Simulation summary

Mg2RhCu2 in #166 by r2SCAN → EFG tensor eigenvalue V_zz for Mg 1.08 ×10²¹ V/m², η_Q(Mg) 0.00, magnitude of the Mg quadrupole coupling constant 5.18 MHz, max. NQR freq. (Mg) 1.55 MHz, EFG tensor eigenvalue V_zz for Rh -9.83 ×10²¹ V/m², η_Q(Rh) 0.00
Sm3NiAlS7 in P63, at 600 K by r2SCAN → a-axis κ_ph within one 100 nm crystallite 0.73 W m-1 K-1, intragranular κ_lat along the b axis (grain size 100 nm) 0.73 W m-1 K-1, lattice thermal conductivity along the c axis within a single 100 nm grain 1.1 W m-1 K-1
Li2ZnGeS4 in Pc, at 300 K by r2SCAN → 50% thermal conductivity accumulation frequency at 100 nm grain size 58 1/cm, 90% thermal conductivity accumulation frequency at 100 nm grain size 116 1/cm
HgBeTe2 in I-42d, Be vacancy, in the growth that favours it most by r²SCAN+rVV10 with HSE06 band edges (remark: further charges may be stable) → E_form (E_F at midgap) 0.01 eV
Ba2LaN2Br in #164 by r²SCAN+rVV10 → formation energy -1.5 eV atom⁻¹
VSe2 in #166 by r²SCAN+rVV10 → exfoliation energy per unit area 21.4 meV/Å², exfoliation energy 71 meV per atom, exfoliation energy from a more stable stacking 23.0 meV/Å², Fermi-level DOS of the isolated layer 0.37 per eV per atom, monolayer work function 5.32 eV
SrNiS2 in P4/nmm by r2SCAN → stiffness matrix element C11 98.9 GPa, stiffness matrix element C12 59.3 GPa, stiffness matrix element C13 22.4 GPa, stiffness matrix element C33 119 GPa, stiffness matrix element C44 16.3 GPa, stiffness matrix element C66 49.8 GPa
Na2OsF7 in #1 by r2SCAN → ρ 3.93 g/cm^3, decomposition energy ΔE_d (compound minus competing phases) 25 meV per atom, cohesive energy 4.09 eV atom⁻¹
Sr3YCoO6 in #167, temp. 600 K by r²SCAN+U → 50% thermal conductivity accumulation frequency at 100 nm grain size 92 1/cm, 90% thermal conductivity accumulation frequency at 100 nm grain size 230 1/cm
β-gallia-type Al2O3 (100) covered by Re (0001) by r²SCAN+rVV10 (remark: this method failed a lab check: a work of adhesion's change between two substrates) → work of separation 0.74 J m-2, W_ad (capped at 2γ_metal) 0.74 J m-2, contact angle (CA) 140 °
ZrHf2Se4Te2 in #156 by HSE06 (remark: doubtful: it includes the strain energy of another functional's geometry) → formation energy -1.4 eV atom⁻¹
Na6CrFeSi2C2O14 in #6 by MN12-SX (remark: not the ground state) → maximum spin magnetic moment on a single atom 4.305 Bohr magnetons
Zn3HgW2O8 in #1 by N12-SX (remark: doubtful: it includes the strain energy of another functional's geometry) → excess enthalpy over a mechanical mixture of C2/c Zn2WO4 and C2/c Hg2WO4 -49.71 meV per atom
K2TlRhCl8 in #10 by r²SCAN+rVV10 → ΔE_hull 84 meV per atom, cohesive energy 3.05 eV atom⁻¹, ρ 3.39 g/cm^3, formation energy per atom including spin-orbit coupling -1.333 eV atom⁻¹
2H-AuAlO2 in #194 by PBEsol → volume 11 Å3/atom
Na2Ba2O3 in #166 by r²SCAN+rVV10 → calculated band gap 3.5 eV